Simulation summary

When Ta₂NbTe₆ in C2/m, No. 12 is calculated with r²SCAN+rVV10, the electric field gradient (EFG) V_zz at tantalum nuclei is -14.1 ×10²¹ V/m², the quadrupole asymmetry parameter for tantalum is 0.91, the magnitude of e²qQ/h at the Ta site is 1078 MHz, the highest Ta NQR frequency is 211 MHz, the electric field gradient (EFG) V_zz at niobium nuclei is 6.03 ×10²¹ V/m² and the quadrupole asymmetry parameter for niobium is 0.95.
When Gd2ZnAs2O in R-3m (gap: HSE06, wavelength: 248, period: 100, width: 30, height: 150) is calculated with Meep, on r²SCAN with the gap of HSE06, the wire-grid extinction ratio (ER) at λ = 248 nm is 34.0 dB and the 248 nm transmittance as a wire-grid polarizer is 44 %.
We ran r²SCAN+U on Ba₃VO₅ in I4/mcm, No. 140 and found that its enthalpy of formation is -2.94 eV/atom.
We ran r²SCAN with hybrid band edges on the Al₀.₆Nb₀.₄O₁.₉/4H-SiC interface (remark: a learned potential made the glass) and found that its valence-band offset ΔE_v (barrier for holes) is 3.133 eV.
When K₃MoF₆ in Fm3̄m, No. 225 is calculated with r²SCAN+U, the enthalpy of formation is -2.95 eV/atom.
When CaMg(TeO₃)₂ in C2/c, No. 15 is calculated with DFT-r2SCAN, the E above hull is 95 meV atom⁻¹, the crystal binding energy relative to isolated atoms is 4.47 eV/atom, the crystallographic density D_x is 4.17 g/cm^3 and the formation energy with SOC is -1.917 eV/atom.
When CrNiPd₃ in C2/c, No. 15 is calculated with DFT-r2SCAN, the electronic density of states at the Fermi level N(E_F) is 1.01 per eV per atom.
When Rb₂PdF₅ in P4/mmm, No. 123 ((100)-plane biaxial strain: -2.4%) is calculated with DFT-PBEsol (remark: without LO-TO splitting), the highest optical phonon frequency at Γ is 590 cm⁻¹.
When amorphous Si₀.₆₈Y₀.₁₉La₀.₁₃O₁.₁₄₁N₀.₄₆₆ is calculated with DFT-r2SCAN (remark: a learned potential made the glass), the energy of formation (E_form) is -2.605 eV/atom.
When the Ti₂VIn (100) surface in P4/mmm, No. 123 (outermost layer VIn, subsurface 2 Ti) is calculated with DFT-r2SCAN, the work function is 3.45 eV.
We ran r²SCAN with HSE06 band edges on a missing calcium atom in SrCa₅O₆ in C2/m, No. 12 (4g position, fractional coordinates 0, 0.33, 0, growth environment where the defect forms most readily) and found that its formation energy with the Fermi level at midgap is 0.32 eV.
When K₂NaPmBr₆ in P2₁/c, No. 14 is calculated with r²SCAN+rVV10, the atomic volume is 32.8 Å³ per atom.
We ran DFT-r2SCAN on Ti₆GaSb in Pm3̄, No. 200 and found that its DOS at the Fermi level (SOC included) is 0.97 per eV per atom.
When KBaGeO₃F in P6̄m2, No. 187 is calculated with DFT-PBEsol, the atomic volume is 21.0 Å³ per atom.
We ran DFT-HSE06 on an arsenic-on-palladium substitution (4-fold site) in Pd₂Si in P31m, No. 157 (1 out of 18) and found that its substitution energy is 3.50 eV.
We ran DFT-HSE06 on a pair made of a magnesium-on-silicon substitution and a tin-on-silicon substitution in alpha-quartz SiO₂ in P3₂21, No. 154 and found that its association energy for E_F = E_v + E_g/2 (isolated defects minus complex) is 0.04 eV.
We ran DFT-PBEsol on Mn substituting for V in VCr3 in P4/mmm (1 in 8) and found that its electronic density of states near the Fermi level (within about 0.4 eV) is 0.635 states/eV per atom.
When a ZrTe₂ contact to ML HfS₂ is calculated with r²SCAN+rVV10, the unrelaxed separation energy per unit area is 0.233 J m-2, the interfacial separation d_int is 3.47 Å, the WF of the contact is 5.03 eV and the VL shift on addition of the two-dimensional layer is 0.149 eV.
We ran r²SCAN + spin-orbit coupling on V₂RhAu in P4/mmm, No. 123 and found that its orbital moment of V for c-axis magnetisation is -0.011 μ_B and its orbital contribution to the V magnetic moment with spins oriented along the a axis is -0.004 μ_B.
We ran r²SCAN+rVV10 on BaTeF in C2/m, No. 12 and found that its ω_max is 303 cm⁻¹, its highest long-wavelength LO phonon frequency ω_LO is 302 cm⁻¹, its mean phonon frequency is 130 cm⁻¹, its T_D derived from the average phonon frequency is 249 K, its maximum phonon gap width Δω_max is 31 cm⁻¹ and its zero-point energy (ZPE) is 24.1 meV atom⁻¹.
We ran DFT-r2SCAN on Ag2Hf(PO4)2 in P-3 and found that its 4d-projected electron count per Ag site in the occupied bands is 9.9, its Ag 4d-band center vs. VBM (occupied states) is -0.87 eV, its 5d-projected electron count per Hf site in the occupied bands is 1.7, its Hf 5d-band center vs. VBM (occupied states) is -4.84 eV, its 3p-projected electron count per P site in the occupied bands is 1.1 and its P 3p-band center vs. VBM (occupied states) is -5.78 eV.
When the Au₂Al (001) surface in Pnma, No. 62 (17.7 Å slab) is calculated with DFT (LDA), the work function is 5.21 eV.
When CaLaPd2 in Pmc21 is calculated with DFT-r2SCAN, the Ca 3d contribution to N(E_F) in states per eV per Ca atom is 0.40, the La 5d contribution to N(E_F) in states per eV per La atom is 1.08, the La 4f contribution to N(E_F) in states per eV per La atom is 0.085 and the Pd 4d contribution to N(E_F) in states per eV per Pd atom is 0.12.
We ran DFT-r2SCAN on a thin film exposing the (110) face of Nb₈Pt (thickness ≈ 14 Å, Mo substituted for the outermost Nb) and found that its electronic density of states near the Fermi level (within about 0.2 eV) is 0.955 states/eV per atom.